DFT results

formula  space group  method  result
FrEuSb  P4/nmm  r2SCAN+rVV10  electron effective mass mn* (density of states) 2.1 m_e; CB effective density of states at 300 K 7.6e+19 cm^-3; gap to the next-higher conduction band in the same spin channel 0.00 eV; energy of the opposite-spin conduction band minimum above the CBM 0.08 eV; mh* 37 m_e; hole density-of-states effective mass 29 m_e
Rb2CaSe2  Ibam  r2SCAN+rVV10  electron effective mass mn* (density of states) 0.33 m_e; CB effective density of states at 300 K 4.8e+18 cm^-3; energy separation to the next conduction band 1.36 eV; mh* 1.7 m_e; hole density-of-states effective mass 2.1 m_e; effective density of states in the valence band at 300 K 7.7e+19 cm^-3
Sc2GeI2  R-3m  r2SCAN+rVV10  electron effective mass mn* (density of states) 2.0 m_e; CB effective density of states at 300 K 7.3e+19 cm^-3; energy separation to the next conduction band 1.94 eV; mh* 0.64 m_e; hole density-of-states effective mass 1.5 m_e; effective density of states in the valence band at 300 K 4.6e+19 cm^-3
K3AuSe2  #167  r2SCAN+rVV10  electron effective mass mn* (density of states) 0.54 m_e; CB effective density of states at 300 K 9.9e+18 cm^-3; energy separation to the next conduction band 0.80 eV; mh* 5.4 m_e; hole density-of-states effective mass 11 m_e; effective density of states in the valence band at 300 K 9.6e+20 cm^-3
C18H8F16I2N4  #2  r2SCAN+rVV10  electron effective mass mn* (density of states) 6.0 m_e; CB effective density of states at 300 K 3.7e+20 cm^-3; energy separation to the next conduction band 1.86 eV; hole density-of-states effective mass 22 m_e; effective density of states in the valence band at 300 K 2.6e+21 cm^-3; energy offset between the first and second valence bands 0.39 eV
NaLiTi3O7  #69  r2SCAN  electron effective mass mn* (density of states) 2.3 m_e; CB effective density of states at 300 K 8.8e+19 cm^-3; energy separation to the next conduction band 0.27 eV; mh* 1.6 m_e; hole density-of-states effective mass 2.4 m_e; effective density of states in the valence band at 300 K 9.3e+19 cm^-3
Pb2P2S6  #14  r2SCAN  electron effective mass mn* (density of states) 1.8 m_e; CB effective density of states at 300 K 6.2e+19 cm^-3; energy separation to the next conduction band 0.07 eV; mh* 2.0 m_e; hole density-of-states effective mass 5.3 m_e; effective density of states in the valence band at 300 K 3.1e+20 cm^-3
Ba2SiTe4  #11  r2SCAN+rVV10  electron effective mass mn* (density of states) 1.2 m_e; CB effective density of states at 300 K 3.2e+19 cm^-3; energy separation to the next conduction band 0.28 eV; mh* 0.50 m_e; hole density-of-states effective mass 1.1 m_e; effective density of states in the valence band at 300 K 2.7e+19 cm^-3
YAuSnSeS2  #63  r2SCAN+rVV10  electron effective mass mn* (density of states) 1.7 m_e; CB effective density of states at 300 K 5.5e+19 cm^-3; energy separation to the next conduction band 0.00 eV; mh* 0.33 m_e; hole density-of-states effective mass 0.43 m_e; effective density of states in the valence band at 300 K 7.1e+18 cm^-3
C18H17N3  #2  r2SCAN+rVV10  electron effective mass mn* (density of states) 7.6 m_e; CB effective density of states at 300 K 5.2e+20 cm^-3; energy separation to the next conduction band 0.11 eV; mh* 4.5 m_e; hole density-of-states effective mass 6.7 m_e; effective density of states in the valence band at 300 K 4.3e+20 cm^-3
LiGaW2O8  #13  r2SCAN  electron effective mass mn* (density of states) 5.6 m_e; CB effective density of states at 300 K 3.4e+20 cm^-3; energy separation to the next conduction band 0.11 eV; mh* 5.2 m_e; hole density-of-states effective mass 11 m_e; effective density of states in the valence band at 300 K 8.9e+20 cm^-3
Na2NiSi4O10  #2  r2SCAN+U  electron effective mass mn* (density of states) 2.6 m_e; CB effective density of states at 300 K 1e+20 cm^-3; gap to the next-higher conduction band in the same spin channel 0.30 eV; energy of the opposite-spin conduction band minimum above the CBM 0.62 eV; mh* 26 m_e; hole density-of-states effective mass 10 m_e
GeSi15  #1  r2SCAN  electron effective mass mn* (density of states) 1.0 m_e; CB effective density of states at 300 K 2.5e+19 cm^-3; energy separation to the next conduction band 0.05 eV; mh* 0.32 m_e; hole density-of-states effective mass 1.1 m_e; effective density of states in the valence band at 300 K 2.9e+19 cm^-3
KBeGaCl4  P21/m  r2SCAN+rVV10  electron effective mass mn* (density of states) 1.7 m_e; CB effective density of states at 300 K 5.7e+19 cm^-3; energy separation to the next conduction band 0.17 eV; mh* 2.2 m_e; hole density-of-states effective mass 5.5 m_e; effective density of states in the valence band at 300 K 3.3e+20 cm^-3
CdIn2SiAs4  I-42m  r2SCAN+rVV10  electron effective mass mn* (density of states) 0.051 m_e; CB effective density of states at 300 K 2.9e+17 cm^-3; energy separation to the next conduction band 0.99 eV; mh* 0.48 m_e; hole density-of-states effective mass 0.94 m_e; effective density of states in the valence band at 300 K 2.3e+19 cm^-3
NaTaO3  #63  r2SCAN  electron effective mass mn* (density of states) 1.2 m_e; CB effective density of states at 300 K 3.3e+19 cm^-3; energy separation to the next conduction band 0.02 eV; mh* 1.9 m_e; hole density-of-states effective mass 4.5 m_e; effective density of states in the valence band at 300 K 2.4e+20 cm^-3
CaTi4(PO4)6  #148  r2SCAN  electron effective mass mn* (density of states) 28 m_e; CB effective density of states at 300 K 3.7e+21 cm^-3; energy separation to the next conduction band 0.00 eV; mh* 17 m_e; hole density-of-states effective mass 22 m_e; effective density of states in the valence band at 300 K 2.7e+21 cm^-3
CaCu3Ga2Ta2O12  #201  r2SCAN  electron effective mass mn* (density of states) 15 m_e; CB effective density of states at 300 K 1.5e+21 cm^-3; gap to the next-higher conduction band in the same spin channel 0.00 eV; mh* 15 m_e; hole density-of-states effective mass 13 m_e; effective density of states in the valence band at 300 K 1.2e+21 cm^-3
RbCaNbS4  #11  r2SCAN+rVV10  electron effective mass mn* (density of states) 1.8 m_e; CB effective density of states at 300 K 6.3e+19 cm^-3; energy separation to the next conduction band 0.22 eV; mh* 1.5 m_e; hole density-of-states effective mass 3.4 m_e; effective density of states in the valence band at 300 K 1.6e+20 cm^-3
Ag3Sc3HfS8  C2/m  r2SCAN  electron effective mass mn* (density of states) 0.98 m_e; CB effective density of states at 300 K 2.4e+19 cm^-3; energy separation to the next conduction band 0.04 eV; mh* 0.79 m_e; hole density-of-states effective mass 0.89 m_e; effective density of states in the valence band at 300 K 2.1e+19 cm^-3
CsFeMo2O8  #147  r2SCAN+U  electron effective mass mn* (density of states) 7.1 m_e; CB effective density of states at 300 K 4.8e+20 cm^-3; gap to the next-higher conduction band in the same spin channel 0.06 eV; mh* 8.6 m_e; hole density-of-states effective mass 12 m_e; effective density of states in the valence band at 300 K 1e+21 cm^-3
Ac2GaAlO6  Fm-3m  r2SCAN  electron effective mass mn* (density of states) 0.73 m_e; CB effective density of states at 300 K 1.6e+19 cm^-3; energy separation to the next conduction band 0.00 eV; mh* 1.4 m_e; hole density-of-states effective mass 13 m_e; effective density of states in the valence band at 300 K 1.1e+21 cm^-3
V(SO4)F3  #60  r2SCAN+rVV10  electron effective mass mn* (density of states) 8.5 m_e; CB effective density of states at 300 K 6.3e+20 cm^-3; energy separation to the next conduction band 0.00 eV; mh* 6.9 m_e; hole density-of-states effective mass 7.4 m_e; effective density of states in the valence band at 300 K 5e+20 cm^-3
Cs2PbNiBr6  #225  r2SCAN+U+rVV10  electron effective mass mn* (density of states) 5.7 m_e; CB effective density of states at 300 K 3.4e+20 cm^-3; gap to the next-higher conduction band in the same spin channel 0.00 eV; mh* 0.84 m_e; hole density-of-states effective mass 1.7 m_e; effective density of states in the valence band at 300 K 5.5e+19 cm^-3
Bi2CrO6  #41  r2SCAN  electron effective mass mn* (density of states) 2.1 m_e; CB effective density of states at 300 K 7.5e+19 cm^-3; energy separation to the next conduction band 0.00 eV; mh* 3.9 m_e; hole density-of-states effective mass 4.4 m_e; effective density of states in the valence band at 300 K 2.3e+20 cm^-3
SrCaGe2O6  #15  r2SCAN  electron effective mass mn* (density of states) 0.44 m_e; CB effective density of states at 300 K 7.4e+18 cm^-3; energy separation to the next conduction band 1.45 eV; mh* 3.0 m_e; hole density-of-states effective mass 3.5 m_e; effective density of states in the valence band at 300 K 1.7e+20 cm^-3
SrYb(OH)2Br2  #156  r2SCAN  electron effective mass mn* (density of states) 0.40 m_e; CB effective density of states at 300 K 6.4e+18 cm^-3; energy separation to the next conduction band 1.07 eV; energy offset between the first and second valence bands 0.00 eV
Ba8FeNb6O24  #12  r2SCAN+U  electron effective mass mn* (density of states) 2.8 m_e; CB effective density of states at 300 K 1.2e+20 cm^-3; gap to the next-higher conduction band in the same spin channel 0.00 eV; mh* 8.3 m_e; hole density-of-states effective mass 5.9 m_e; effective density of states in the valence band at 300 K 3.6e+20 cm^-3
CdB2O2(OH)4  C2/c  r2SCAN  electron effective mass mn* (density of states) 0.52 m_e; CB effective density of states at 300 K 9.3e+18 cm^-3; energy separation to the next conduction band 1.61 eV; mh* 1.5 m_e; hole density-of-states effective mass 2.3 m_e; effective density of states in the valence band at 300 K 8.8e+19 cm^-3
RbPt2Se3  R-3m  r2SCAN+rVV10  electron effective mass mn* (density of states) 0.88 m_e; CB effective density of states at 300 K 2.1e+19 cm^-3; energy separation to the next conduction band 0.43 eV; mh* 1.5 m_e; hole density-of-states effective mass 5.3 m_e; effective density of states in the valence band at 300 K 3.1e+20 cm^-3
K2RuBr2F4  #12  r2SCAN  electron effective mass mn* (density of states) 6.5 m_e; CB effective density of states at 300 K 4.2e+20 cm^-3; gap to the next-higher conduction band in the same spin channel 0.28 eV; energy of the opposite-spin conduction band minimum above the CBM 1.06 eV; mh* 3.5 m_e; hole density-of-states effective mass 2.5 m_e
parakeldyshite (Na2ZrSi2O7)  -  r2SCAN  electron effective mass mn* (density of states) 0.75 m_e; CB effective density of states at 300 K 1.6e+19 cm^-3; energy separation to the next conduction band 0.18 eV; mh* 3.7 m_e; hole density-of-states effective mass 4.4 m_e; effective density of states in the valence band at 300 K 2.3e+20 cm^-3